compound & space group & case & functional & remark & result & expt. \\
\hline
hexagonal gadolinium indate & - & at 600 K & r²SCAN & - & frequency below which phonons contribute 50% of κL 48 cm-1; frequency below which phonons contribute 90% of κL 120 cm-1 & - \\
C14H12Br4 & P-1, no. 2 & - & r2SCAN+rVV10 & - & valence-band separation Ev1 − Ev2 0.47 eV & - \\
Fe2IrPt5 intermetallic & Pbam, no. 55 & - & r²SCAN & - & magnitude of ms(Fe) with SOC 3.54 Bohr magnetons & - \\
Nb2Ir6B (niobium iridium boride) & Fm-3m, no. 225 & - & r²SCAN & - & cell volume per atom 14.1 Å³/atom & - \\
Ba3Au2Sn2 intermetallic & C2/m, no. 12 & - & r²SCAN & - & tin 5p occupation number per atom 3.6; tin 5p band centre (filled states only, Fermi level at zero) -1.47 eV & - \\
InAl2GaAs2Sb2 & Pm, no. 6 & -0.75% biaxial strain in the (010) plane & GGA-PBEsol & - & wavenumber of the lowest-lying optical phonon at the Brillouin zone centre (negative if imaginary) 36.08 cm-1 & - \\
KAl3Si3O10(OH)2 & Cc, no. 9 & - & r²SCAN & - & E_hull 8 meV atom⁻¹; crystal binding energy relative to isolated atoms 5.90 eV per atom; density ρ 2.82 g/cm^3 & KAl3Si3O10(OH)2 (muscovite, C2/c): density 2.8 g/cm³ (specific gravity) \\
Bi3ScO6 (bismuth scandium oxide) & R-3, no. 148 & (11-20) facet, Bi-terminated, with O beneath, from the bulk band edges & r²SCAN & - & VBM depth below vacuum 4.85 eV & - \\
Cd2Zn4S3Se3 & P3m1 & +1% biaxial strain in the (10-10) plane, other dimensions held & HSE & - & wavenumber of the lowest-lying optical phonon at the Brillouin zone centre (negative if imaginary) 29.57 cm-1 & - \\
monoclinic ScAl3N4(010) [wurtzite (11-20)] with a hexagonal Cr2AlC(0001) overlayer & - & - & r2SCAN+rVV10 & this method failed a lab check: work of separation & work of separation W_sep 2.58 J m-2 & - \\
BiMn2ScO6 (bismuth manganese scandium oxide) & R3, no. 146 & - & r2SCAN+U & - & in-plane (ab) hole effective mass 0.83 m_e; m*h,∥c 1.0 m_e & - \\
SrPtWO6 & P312 & - & r²SCAN & - & NN W–O separation 1.93 Å; NN Pt–O separation 2.02 Å; NN Sr–O separation 2.53 Å & - \\
CaZn2Sn2 intermetallic & P21/m, no. 11 & - & r²SCAN & - & NN Zn–Sn separation 2.58 Å; NN Ca–Zn separation 3.35 Å & - \\
MoTeSe & P-6m2 & - & r2SCAN+rVV10 & - & E_hull 31 meV atom⁻¹; crystal binding energy relative to isolated atoms 4.24 eV per atom; density ρ 7.28 g/cm^3; formation energy E_f calculated with spin–orbit coupling (SOC) -0.494 eV per atom & - \\
IrCuGaAl intermetallic & Cmme, no. 67 & - & r²SCAN & - & CIELAB lightness L* 76; colour parameter a* 3; CIELAB b* (+ yellow, − blue) 2; C*ab 4 & - \\
ZrCuGe2 (zirconium copper germanide) & P4/nmm, no. 129 & - & r²SCAN & - & average phonon frequency of the Zr atoms 169 cm-1; average phonon frequency of the Cu atoms 158 cm-1; average phonon frequency of the Ge atoms 167 cm-1 & - \\
Ta2MoSi2C5 & P3m1, no. 156 & P3m1 order with 21% unlike pairs & GGA-PBEsol & - & density of states within about 0.4 eV of the Fermi energy 0.408 states/eV per atom; relative energy taking the P3m1 atomic ordering with 43% unlike-species pairs as zero -23.95 meV atom⁻¹ & - \\
V4AlGeC2 & P-6m2, no. 187 & - & r²SCAN & - & ΔEf -0.56 eV per atom & - \\
TlCoF5 & C2/c & - & r2SCAN+U & has imaginary modes & lowest phonon frequency ω_min (imaginary shown as negative) -22 cm-1; highest lattice vibrational frequency 580 cm-1; highest LO phonon frequency at Γ 580 cm-1 & - \\
C2HgN2 & I-42d & - & LDA & - & theoretical electronic band gap 4.56 eV & - \\
La2GeS5 & Pbam & - & r²SCAN & - & real part of the relative permittivity at 633 nm 8.3; imaginary part of the relative permittivity at 633 nm 4.8 & - \\
Sc4Au3Al intermetallic & R-3m, no. 166 & - & r²SCAN & - & average interband contribution to Im(ε) in the 800–2500 nm range 28 & - \\
3R-TaS2 & R3m & - & optB88-vdW & - & wavenumber of the lowest-lying optical phonon at the Brillouin zone centre (negative if imaginary) 221.9 cm-1 & - \\
Ca4PSbO & I4mm & - & GGA-PBEsol & without LO-TO splitting & top zone-centre optical mode 397 cm-1 & - \\
PbCdSe2 (lead cadmium selenide) & R-3m, no. 166 & - & GGA-PBEsol & doubtful & average electronic part of the relative permittivity 16.55; isotropic average of the lattice thermal conductivity tensor at 300 K 1.411 W/mK; lattice thermal conductivity perpendicular to the c axis at 300 K 1.330 W/mK; lattice contribution to the c-axis thermal conductivity at 300 K 1.571 W/mK; direction-averaged lattice contribution to the thermal conductivity at 300 K with every element isotopically pure 1.414 W/mK; mean long-wavelength refractive index 4.069 & - \\
La4Ga3 intermetallic & R-3m, no. 166 & - & r²SCAN & - & CIELAB lightness L* 80; colour parameter a* 2; CIELAB b* (+ yellow, − blue) -3; C*ab 4 & - \\
KPb2LaBr8 (potassium lead lanthanum bromide) & P2/m, no. 10 & - & r2SCAN shifted to the HSE06 gap with spin–orbit coupling & - & principal refractive index at 589 nm (axis inclined 37° to c) 2.05; n(589 nm) at 38° from the a axis 2.10; b-axis refractive index at 589 nm 2.12 & - \\
Pm-3m Ti3AlN(100) on Pnma SrSnO3(010) & - & - & r2SCAN+rVV10 with HSE06 band edges & this method failed a lab check: a barrier's change between two metals on one substrate & Schottky barrier height for electrons 0.164 eV; Schottky barrier height for holes 3.41 eV & - \\
KHg2SeBr8 & P-1 & - & r2SCAN+rVV10 & - & Bader volume averaged over K sites 22.6 Å3; Bader volume averaged over Hg sites 25.4 Å3; Bader volume averaged over Se sites 20.6 Å3; Bader volume averaged over Br sites 37.6 Å3 & - \\
PdAu6Al intermetallic & Amm2, no. 38 & - & r²SCAN & - & CIELAB lightness L* 82; colour parameter a* 5; CIELAB b* (+ yellow, − blue) 9; C*ab 10 & - \\
dimolybdenum nitride & Pmmn, no. 59 & - & r²SCAN & - & C44 133 GPa; C55 26.2 GPa; C66 170 GPa & - \\
Ti3Tc2Zn intermetallic & P-3m1, no. 164 & - & r2SCAN+rVV10 & 43% if the elements aren't told apart & percentage of total facet area from the dominant form in the equilibrium morphology 26 % & - \\